Simulation summary

With TPSS, we obtain for Sb2Si2O7 in C2/m a cell volume (Z = 2) of 297.3 Å³. Calculations on CdMgS2 in P3m1 with PET-MAD-S 1.6+D3(BJ) (machine-learned potential) yield a unit-cell volume of 94.56 Å³ and a number of atoms in the cell of 4. With r²SCAN+rVV10, we obtain for RuBaSi in P4/nmm a cell volume V of 172.2 Å³ and a number of formula units Z of 2. Calculations on CsAgO2 in Cmcm with SevenNet-l3i5 (machine-learned potential) yield a cell volume (16 atoms) of 402.1 Å³. With r²SCAN+rVV10, we obtain for Sn3InSb in C2/m a cell volume of 700.2 Å³ and a number of atoms in the cell of 20. With DFT-PBE, we obtain for MgGaAlO4 in R3m a volume of the conventional unit cell (hexagonal axes) of 226.5 Å³, a number of atoms in the cell of 21 and a volume per atom of 10.78 Å³. Calculations on NiRu2Zn in P4/mmm with DFT-PBEsol yield a cell volume V of 50.51 Å³ and a number of atoms in the cell of 4. Calculations on GaLa3 in Pm-3m with MACE-MPA-0 (machine-learned potential) yield a conventional cell volume of 120.1 Å³ and a number of formula units Z of 1. With DFT (r2SCAN), we obtain for MoV3N4 in P-6m2 a cell volume of 71.46 Å³ and a number of atoms in the cell of 8. With SevenNet-0 (machine-learned potential), we obtain for AuCoSi2 in Pmn2_1 (remark: doubtful: it relaxed to a cell whose proportions differ from the given one's by over 8%) a cell volume of 114.0 Å³ and a number of formula units Z of 2. Calculations on MnSnSe4 in P-1 with BEEF-vdW yield a volume of the unit cell of 158.9 Å³ and a number of atoms in the cell of 6. Calculations on AgIrF5 in C2/c with DFT (r2SCAN) yield a cell volume (Z = 4) of 439.6 Å³ and a volume per atom of 15.70 Å³.